Simulation summary

Pd$_7$ZnBi$_2$As$_2$ in C2/m, #12 was studied in r2SCAN, where its formation energy equals -0.30 eV per atom.
Within MACE-MPA-0 (machine-learned potential), a neutral Nb-on-Ta antisite defect ($\mathrm{Nb_{Ta}}$) in TiTaNbRu$_3$ in P4mm, #99 (24-site supercell, all Δμ = 0 relative to the elemental phases) is found to have a formation energy of 0.34 eV.
Within PBEsol+DMFT at 600 K with a fixed double counting, paramagnetic, Hf$_6$Co$_8$Be$_{15}$ in Fm$\bar{3}$m, #225 (double counting: fixed, bands: pbesol, kelvin: 600) is found to have a paramagnet's gap by DMFT of 0.0 eV, a mass enhancement by DMFT of 1.18, an electronic heat capacity coefficient γ by DMFT, per formula unit of 76.4 mJ/(mol K²), a lasting local moment by DMFT of 0.16 μB and an instantaneous local moment by DMFT of 1.352 μB.
K(110) on MoC(10−10) (tungsten carbide structure) was studied in r2SCAN+rVV10, where its work of separation equals 1.40 J/m², its work of adhesion (at most twice the metal's surface energy) equals 0.265 J/m², its contact angle equals 0 degrees and its spacing equals 2.48 Å.
IrHBr$_4$ in C2/c, #15 was studied in r2SCAN+rVV10, where its electrons per atom (filled shells, Ir 5d) equals 7.6, its band centre from the valence band top (filled shells, Ir 5d) equals -2.30 eV, its electrons per atom (filled shells, H 1s) equals 0.6, its band centre from the valence band top (filled shells, H 1s) equals -6.21 eV, its electrons per atom (filled shells, Br 4p) equals 5.2 and its band centre from the valence band top (filled shells, Br 4p) equals -3.09 eV.
Within optB88-vdW, Cr$_3$W$_2$ in C2/m, #12 is found to have a calculated band gap of 0.00 eV.
Within r2SCAN, Y$_2$Zr$_8$O$_{19}$ in P$\bar{4}$m2, #115 is found to have an electron mass (in the ab plane) of 0.56 m_e.
Mn$_2$RuSi(100) surface in F$\bar{4}$3m, #216 (outermost layer MnSi, subsurface MnRu) was studied in r2SCAN, where its work function equals 3.62 eV.
ZnSeO$_3$ (zinc selenite) in Pbca, #61 was studied in r2SCAN, where its isochoric specific heat at 298 K equals 0.497 J/(g K).
Ca2CuO2Cl2 in I4/mmm was studied in r2SCAN, where its bulk over shear modulus equals 1.54, its longitudinal sound speed equals 5.41 km/s, its transverse sound speed equals 3.19 km/s, its mean sound speed equals 3.54 km/s, its Debye temperature equals 417 K and its minimum lattice thermal conductivity equals 1.0 W/(m K).
Within r2SCAN, FeNiAl$_{12}$ in Amm2, #38 is found to have a formation energy of -0.13 eV per atom.
PbInNpBr$_6$ in P$\bar{3}$1c, #163 was studied in r2SCAN+U, where its magnetic moment equals 0.44 μB per atom.
ScPd$_8$Ag$_2$ in C2/m, #12 was studied in r2SCAN, where its interband ε2 (3 eV) equals 13 and its interband ε2 (5 eV) equals 5.6.
LiFe$_3$Cl$_9$ in Cc, #9 was studied in r2SCAN+U+rVV10, where its mean Bader basin volume (Li) equals 3.6 Å³, its mean Bader basin volume (Fe) equals 12.0 Å³ and its mean Bader basin volume (Cl) equals 33.1 Å³.
Within r2SCAN, Ca2ZnN2 in C2/m is found to have an elastic constant (C11) of 111 GPa, an elastic constant (C12) of 48.5 GPa, an elastic constant (C13) of 11.4 GPa, an elastic constant (C22) of 174 GPa, an elastic constant (C23) of 58.8 GPa and an elastic constant (C33) of 146 GPa.
FeRuIrGe in F$\bar{4}$3m, #216 was studied in r2SCAN, where its sizes of spin moments (with spin-orbit coupling, Fe) equals 3.33 μB, its sizes of spin moments (with spin-orbit coupling, Ru) equals 0.77 μB, its sizes of spin moments (with spin-orbit coupling, Ir) equals 0.46 μB and its net spin moment (with spin-orbit coupling) equals 4.59 μB per formula unit.